ordered PtSn0.5Si0.5 (Pmmn) by r2SCAN meta-GGA => energy above hull 32 meV/atom, cohesive energy 5.44 eV/atom, states at Fermi level 0.31 per eV per atom, unenhanced Sommerfeld coefficient 1.44 mJ/(mol K²), density 12.41 g/cm³, formation energy with spin-orbit coupling -0.587 eV/atom
MgTa5Ir6 (Immm) by r2SCAN meta-GGA => energy above hull 5 meV/atom, cohesive energy 7.67 eV/atom, states at Fermi level 0.30 per eV per atom, unenhanced Sommerfeld coefficient 8.4 mJ/(mol K²), density 18.38 g/cm³, formation energy with spin-orbit coupling -0.655 eV/atom
SnInRh2 (P4/mmm) by r2SCAN meta-GGA => energy above hull 83 meV/atom, cohesive energy 4.55 eV/atom, states at Fermi level 0.44 per eV per atom, unenhanced Sommerfeld coefficient 4.20 mJ/(mol K²), density 10.94 g/cm³, formation energy with spin-orbit coupling -0.415 eV/atom
ordered BaAu2Ga1.5Al0.5 (P-4m2) by r2SCAN meta-GGA => energy above hull 31 meV/atom, cohesive energy 3.61 eV/atom, states at Fermi level 0.52 per eV per atom, unenhanced Sommerfeld coefficient 6.10 mJ/(mol K²), density 9.46 g/cm³, formation energy with spin-orbit coupling -0.645 eV/atom
SrY2Se3 (P-3m1) by r2SCAN+rVV10 => energy above hull 8 meV/atom, cohesive energy 5.27 eV/atom, states at Fermi level 0.34 per eV per atom, unenhanced Sommerfeld coefficient 4.86 mJ/(mol K²), density 5.45 g/cm³
Ga3NbTi4 (I4/mcm) by r2SCAN meta-GGA => energy above hull 11 meV/atom, cohesive energy 4.70 eV/atom, states at Fermi level 0.67 per eV per atom, unenhanced Sommerfeld coefficient 12.56 mJ/(mol K²), density 6.24 g/cm³
PtLaSi3 (I4mm) by r2SCAN meta-GGA => energy above hull 0.0 meV/atom, cohesive energy 5.61 eV/atom, states at Fermi level 0.25 per eV per atom, unenhanced Sommerfeld coefficient 3.00 mJ/(mol K²), density 7.56 g/cm³, formation energy with spin-orbit coupling -0.880 eV/atom
PuNpU2S4 (P-1) by r2SCAN meta-GGA => energy above hull 3 meV/atom, cohesive energy 5.73 eV/atom, states at Fermi level 0.44 per eV per atom, unenhanced Sommerfeld coefficient 8.32 mJ/(mol K²), density 10.19 g/cm³, formation energy with spin-orbit coupling -1.896 eV/atom
CuMg3Ge2 (Pnma) by r2SCAN meta-GGA => energy above hull 95 meV/atom, cohesive energy 2.98 eV/atom, states at Fermi level 0.33 per eV per atom, unenhanced Sommerfeld coefficient 4.68 mJ/(mol K²), density 4.16 g/cm³
Pt2Hf (Cmcm) by r2SCAN meta-GGA => energy above hull 62 meV/atom, cohesive energy 7.02 eV/atom, states at Fermi level 0.56 per eV per atom, unenhanced Sommerfeld coefficient 3.96 mJ/(mol K²), density 18.32 g/cm³, formation energy with spin-orbit coupling -1.090 eV/atom
ScHfCS (P-3m1) by r2SCAN meta-GGA => energy above hull 82 meV/atom, cohesive energy 6.76 eV/atom, states at Fermi level 0.22 per eV per atom, unenhanced Sommerfeld coefficient 2.08 mJ/(mol K²), density 7.35 g/cm³, formation energy with spin-orbit coupling -1.521 eV/atom
ordered GeTa0.5Nb0.5S2 (P-6m2) by r2SCAN meta-GGA => energy above hull 132 meV/atom, cohesive energy 5.03 eV/atom, states at Fermi level 0.29 per eV per atom, unenhanced Sommerfeld coefficient 2.72 mJ/(mol K²), density 5.80 g/cm³, formation energy with spin-orbit coupling -0.785 eV/atom